Compound; Space group; System; Theory; Result; experimental value
Li2Pd3P; R-3m; -; r2SCAN; "CIELAB lightness L* 73; a* -4; CIELAB yellow-blue coordinate b* 0.00; C* 4"; -
VPd7; I4/mmm; -; r2SCAN + spin-orbit coupling; V orbital moment for magnetization along the c axis 0.000 Bohr magnetons; -
KLuO2; P63/mmc; -; PBEsol; volume per atom 15 Å³/atom; -
InGa2Te3; C2/m; -; r2SCAN+rVV10; volume per atom 35 Å³/atom; -
Sc2TeSe2; Immm; -; perturbation theory (r2SCAN); electronic relative permittivity εel provided to AMSET 9.8; -
CaPt5P; P4/mmm; -; r2SCAN; bulk modulus 188 GPa; -
β-BeO; -; +1% uniaxial strain along [001], other dimensions held; PBEsol; computed Eg^dir 7.120 eV; unstrained BeO (P63mc): band gap 10.6 eV
RbPb2CeBr8; P2/m; -; r2SCAN+U; "Ce–Br nearest-neighbor distance 2.91 Å; Pb–Br nearest-neighbor distance 2.96 Å; Rb–Br nearest-neighbor distance 3.33 Å"; -
rock-salt ScAs; Fm-3m; (111) surface, ending in half a plane of Sc over As; r2SCAN; surface energy γ 1.9 J/m²; -
LaMgGa3; I-4m2; -; r2SCAN; computed energy band gap 0.0 eV; -
ScInS3; Cc; phosphorus on the sulfur site (P_S) (next to 2 In and 1 Sc), 1 in 18; r2SCAN+D3(BJ)-ATM; "net magnetic moment of the simulation cell (spin only) 1 Bohr magnetons; maximum local spin moment 0.467 Bohr magnetons"; -
SrMn3O(PO4)3; P21/m; -; r2SCAN+U; "average Sr Bader charge 1.71 e; average Mn Bader charge 1.93 e; average P Bader charge 3.88 e; average O Bader charge -1.47 e"; -